Simulation summary

rhombohedral AgCu$_8$ in R$\bar{3}$, no. 148 was studied in PBEsol, where its volume equals 12.0 Å³/atom.
orthorhombic ordered In$_{0.5}$Al$_{0.5}$N in Pca2$_1$, no. 29 was studied in r2SCAN, where its volume equals 12.7 Å³/atom.
Within r2SCAN, tetragonal Mg$_2$CdHgTe$_4$ in I$\bar{4}$, no. 82 is found to have a volume of 34.5 Å³/atom.
VMnIrNi in Pmmm (+2% uniaxial strain along [100]) was studied in PBEsol (remark: doubtful), where its volume equals 12.1 Å³/atom.
monoclinic Ag$_7$Te$_3$S in Cm, no. 8 was studied in r2SCAN, where its volume equals 24.2 Å³/atom.
Within r2SCAN, monoclinic AgZnGaS$_3$ in Cm, no. 8 is found to have a volume of 20.9 Å³/atom.
Within PBEsol, orthorhombic V$_6$MnCo in Amm2, no. 38 is found to have a volume of 12.0 Å³/atom.
orthorhombic MgSc$_3$O in Cmmm, no. 65 was studied in SevenNet-0 (machine-learned potential), where its volume equals 17.5 Å³/atom.
Cr2Mn in Cmcm was studied in r2SCAN, where its volume equals 13.8 Å³/atom.
monoclinic Co$_4$CdInGe$_4$ in C2/m, no. 12 was studied in r2SCAN, where its volume equals 15.0 Å³/atom.
Within AM05, Mo3Fe in Pm-3n is found to have a volume of 14.2 Å³/atom.
tetragonal MnU$_2$O$_2$Se$_3$ in I4/mmm, no. 139 was studied in r2SCAN, where its volume equals 19.3 Å³/atom.